{"compound": "Nd2O2Se", "space_group": "P-3m1, no. 164", "method": "DFT (r2SCAN)", "effective mass of holes in the a–b plane [m_e]": 0.64, "m_h* along c [m_e]": 3.1}
{"compound": "Y2AlF9", "space_group": "P-3m1", "method": "DFT (r2SCAN)", "effective mass of holes in the a–b plane [m_e]": 4.8, "m_h* along c [m_e]": 5.5}
{"compound": "Sr3ZnIrO6", "space_group": "C2/c, no. 15", "method": "DFT (r2SCAN)", "hole effective mass at 19° from the normal to the bc plane [m_e]": 1.2, "hole effective mass at 19 degrees from the crystallographic c direction [m_e]": 3.8, "hole mass along the b-axis [m_e]": 10}
{"compound": "C14H9Cl3N2OS", "space_group": "P-1, no. 2", "method": "r2SCAN+rVV10", "hole effective mass at 14° from [1−10] [m_e]": 17, "hole effective mass at 15° from [110] [m_e]": 32}
{"compound": "C4H20B6N2O14", "space_group": "P-1, no. 2", "method": "r2SCAN+rVV10", "hole effective mass at 28° from the a axis [m_e]": 9.5, "hole effective mass at 26° from [11−1] [m_e]": 25, "hole effective mass at 18° from [011] [m_e]": 48}
{"compound": "Ba3LuYS6", "space_group": "R-3c, no. 167", "method": "r2SCAN+rVV10", "effective mass of holes in the a–b plane [m_e]": 2.1, "m_h* along c [m_e]": 2.4}
{"compound": "Li3BiBr6", "space_group": "C2, no. 5", "method": "r2SCAN+rVV10", "hole effective mass at 7° from the normal to the bc plane [m_e]": 1.0, "hole effective mass at 7 degrees from the crystallographic c direction [m_e]": 1.8, "hole mass along the b-axis [m_e]": 2.5}
{"compound": "Ba2AlGeP", "space_group": "P2_1/m, no. 11", "method": "r2SCAN+rVV10", "hole mass along the b-axis [m_e]": 0.11, "hole effective mass at 5 degrees from the crystallographic c direction [m_e]": 0.73, "hole effective mass at 5° from the normal to the bc plane [m_e]": 7.5}
{"compound": "EuI2", "space_group": "Pnma", "method": "r2SCAN+rVV10", "hole mass along the b-axis [m_e]": 46}
{"compound": "MgScAlO4", "space_group": "R3m, no. 160", "method": "DFT (r2SCAN)", "effective mass of holes in the a–b plane [m_e]": 3.1, "m_h* along c [m_e]": 2.2}
{"compound": "AuGaO2", "space_group": "R-3m, no. 166", "method": "DFT (r2SCAN)", "effective mass of holes in the a–b plane [m_e]": 0.35, "m_h* along c [m_e]": 1.3}
{"compound": "Mg30MnSnO32", "space_group": "P4/mmm, no. 123", "method": "r2SCAN+U", "effective mass of holes in the a–b plane [m_e]": 21, "m_h* along c [m_e]": 0.79}